GaBAs2 in P-4m2; PET-MAD-S 1.6 (machine-learned potential); atomic volume: 17.9 Å³/atom
ScAu4 in I4/m; vdW-DF-C09; atomic volume: 17.4 Å³/atom